rhombohedral Ni3Sn4 [R-3m] by optB86b-vdW → density of states within about 0.2 eV of the Fermi level 0.385 states/eV per atom
monoclinic Ba2Ta2S7 [C2/m] by r2SCAN+rVV10 shifted to the HSE06 gap → refractive index at 589 nm (along b) 2.40, refractive index at 589 nm (at 30° from c) 2.41, refractive index at 589 nm (at 40° from a) 2.46
Mg2ZnAl2 [P4/mbm] by DFT-r2SCAN → states at the Fermi level per eV per atom of its element (Zn 3d) 0.010, states at the Fermi level per eV per atom of its element (Al 3p) 0.32
tetragonal Cs4RbCuO2Te [P4/mmm] by DFT-HSE06 (remark: without LO-TO splitting) → highest zone-center phonon 603 cm⁻¹
monoclinic Ta2Ga2Al [C2/c] by DFT-r2SCAN → colour CIELAB (L*) 76, colour CIELAB (a*) -1, colour CIELAB (b*) 4, colour CIELAB (C*) 4
Ba2Ni2Au [Immm] by DFT-r2SCAN → elastic constant (C11) 94.0 GPa, elastic constant (C12) 30.0 GPa, elastic constant (C13) 29.5 GPa, elastic constant (C22) 20.8 GPa, elastic constant (C23) 20.9 GPa, elastic constant (C33) 70.9 GPa
inverse Heusler Mn2CoSb, neutral Mn on the Co site, 32-atom cell by DFT-PBEsol (remark: doubtful) → density of states within about 0.4 eV of the Fermi level 0.772 states/eV per atom, spin polarisation near the Fermi level 71.64 %, net spin moment of the cell 30.02 μB, largest spin moment on one atom 2.990 μB
orthorhombic SrCa3Si2 [Pmc21] by DFT-HSE06 → electronic permittivity 11.9, refractive index 3.46, birefringence 0.106, reflectance below the gap 0.304, electronic polarisability 32.6 Å³ per formula unit
orthorhombic TiFe5 [Cmmm] by DFT-r2SCAN → formation energy -0.1 eV per atom
hafnon (HfSiO4), Hf-site La complexed with O-site F by DFT-HSE06 → binding energy (positive if they attract) (F_O(+1) + La_Hf(0) → F_O–La_Hf(+1)) 0.40 eV, binding energy (positive if they attract) (F_O(+1) + La_Hf(-1) → F_O–La_Hf(0)) 0.66 eV
tetragonal La2AuGa7 [P-4m2] by DFT-r2SCAN → states at the Fermi level per eV per atom of its element (La 5d) 0.24, states at the Fermi level per eV per atom of its element (La 4f) 0.085, states at the Fermi level per eV per atom of its element (Au 5d) 0.030, states at the Fermi level per eV per atom of its element (Ga 4s) 0.020, states at the Fermi level per eV per atom of its element (Ga 4p) 0.11
monoclinic Li2CuO2F [C2/m] by DFT-r2SCAN → hole mass (along a) 1.5 m_e, hole mass (along b) 2.2 m_e
tetragonal Sc2PtAg [P4/mmm] by DFT-r2SCAN → wavelength (dip in reflectance) 450 nm, reflectance (dip in reflectance) 23 %
WI2Cl2 [Cmmm] by r2SCAN+U+rVV10 → magnetisation 0.15 T
orthorhombic CuCrGeS4 [Imma] by r2SCAN shifted to the HSE06 gap → computed onset above band gap 0.11 eV, onset of direct absorption at 10 per μm 2.03 eV, direct absorption at 589 nm 12 per μm, efficiency of an ideal solar cell 0.5 μm thick by direct absorption 23.4 %
Sr5Sb3Br [P63/mcm] by r2SCAN+rVV10 → nearest neighbours (Sr–Br) 3.14 Å, nearest neighbours (Sr–Sb) 3.32 Å